formula & symmetry & case & functional & remark & result \\
\hline
Ca2FePt3Si4 & P-4m2 & - & r²SCAN & - & avg. Bader charge (Ca) 1.42 e; avg. Bader charge (Fe) 0.19 e; avg. Bader charge (Pt) -1.94 e; avg. Bader charge (Si) 0.70 e \\
LaTiNbO6 & P-31c & - & r²SCAN & - & elastic stiffness C11 280 GPa; elastic stiffness C12 141 GPa; elastic stiffness C13 96.0 GPa; elastic stiffness C33 170 GPa; elastic stiffness C44 53.0 GPa; elastic stiffness C15 26.6 GPa \\
B1 PbS & - & point defect Fe_Pb, in the growth regime where the defect forms most readily & r²SCAN+rVV10 with HSE06 band edges & - & defect formation enthalpy with the Fermi energy at midgap 1.14 eV \\
Br12Sn5Tl & C2/m & - & r²SCAN+rVV10 & - & distance between the nearest tin and bromine atoms 2.89 Å; distance between the nearest thallium and bromine atoms 3.28 Å \\
ordered Mg0.75Zn0.25Te & P-43m & - & HSE06 & - & computed minimum direct band gap 2.77 eV \\
Aurivillius-phase Bi2Nb2O9Sr & Cmc21 & point defect La_Sr, in the growth regime where the defect forms most readily & r²SCAN with HSE06 band edges & further charges may be stable & formation energy at the VBM for charge state +1 -2.88 eV \\
MgVF5 & P21/c & - & r²SCAN+U & - & atomic volume 12.1 Å³/atom \\
In3PdPt2Y3 & P-62m & - & PBEsol + spin-orbit coupling & - & resistivity temperature coefficient α at 300 K 0.35 % per K; 77 K resistivity 7.6 μΩ·cm; 8 nm wire resistivity at 300 K along the best of three axes 28 μΩ·cm; current-weighted MFP at 300 K 6.0 nm; Drude momentum relaxation time at 300 K 9.7 fs; electronic thermal conductivity from the Wiedemann–Franz law at 300 K 19 W m⁻¹ K⁻¹ \\